Crystal & Space group & Functional & Result \\
\hline
RbKSnSe$_{2}$S & #2 & r2SCAN+rVV10 & Sn 5p electron count per atom (filled states) 2.1; Se 4p electron count per atom (filled states) 4.9; DOS-weighted average of E − E$_{VBM}$ over occupied Se 4p states -0.88 eV; S 3p electron count per atom (filled states) 4.8; DOS-weighted average of E − E$_{VBM}$ over occupied S 3p states -2.05 eV \\
α-trizinc bis(orthophosphate) & - & r²SCAN & Zn 3d electron count per atom (filled states) 9.9; DOS-weighted average of E − E$_{VBM}$ over occupied Zn 3d states -4.03 eV; P 3p electron count per atom (filled states) 1.0; DOS-weighted average of E − E$_{VBM}$ over occupied P 3p states -5.16 eV; O 2p electron count per atom (filled states) 5.2; DOS-weighted average of E − E$_{VBM}$ over occupied O 2p states -3.03 eV \\